{"formula": "chalcopyrite copper gallium diselenide", "xc": "r2SCAN meta-GGA", "unit cell volume (Z = 4) [Å³]": 349.0, "volume per atom [Å³]": 21.81}
{"formula": "tetragonal cadmium tin selenide CdSn3Se4", "sg": "#99", "xc": "rev-vdW-DF2", "unit cell volume (8 atoms) [Å³]": 215.6}
{"formula": "rhombohedral intermetallic Ta2Mo4Co7", "sg": "#160", "xc": "MACE-MPA-0 (machine-learned potential)", "unit cell volume (hexagonal axes) [Å³]": 505.3, "number of atoms in the cell": 39, "volume per atom [Å³]": 12.96}
{"formula": "CoPSe", "sg": "P213", "xc": "PET-OMAD-S (machine-learned potential)", "unit cell volume (12 atoms) [Å³]": 168.2, "volume per atom [Å³]": 14.02}
{"formula": "orthorhombic ordered Cs0.5Rb0.5Cl0.5I0.5", "sg": "#35", "xc": "PET-OMAD-S (machine-learned potential)", "unit cell volume (8 atoms) [Å³]": 298.5}
{"formula": "Na4TaNb3N8", "sg": "R-3m", "xc": "r2SCAN meta-GGA", "unit cell volume (hexagonal axes) [Å³]": 571.2, "number of formula units Z": 3, "volume per atom [Å³]": 11.90}
{"formula": "tetragonal Pd2Ni2GeSi", "sg": "#99", "xc": "PET-OMat-S (machine-learned potential)", "unit cell volume [Å³]": 79.97, "number of formula units Z": 1}
{"formula": "Sr2CuZn2Sb3", "sg": "P63/mmc", "xc": "GAM", "unit cell volume [Å³]": 461.8, "number of atoms in the cell": 16}
{"formula": "monoclinic uranium rhenium oxide UReO6", "sg": "#14", "xc": "r2SCAN+rVV10", "unit cell volume (Z = 4) [Å³]": 496.6, "volume per atom [Å³]": 15.52}
{"formula": "orthorhombic copper gallium antimonide Cu6GaSb", "sg": "#25", "xc": "GGA-PBEsol", "unit cell volume (8 atoms) [Å³]": 105.0}
{"formula": "BaSrNb2O6", "sg": "Fm-3m", "xc": "vdW-DF-cx", "unit cell volume [Å³]": 537.0, "number of formula units Z": 4, "volume per atom [Å³]": 13.43}
{"formula": "orthorhombic ZrPSe", "sg": "#71", "xc": "optB88-vdW", "unit cell volume [Å³]": 235.8, "number of atoms in the cell": 12, "volume per atom [Å³]": 19.65}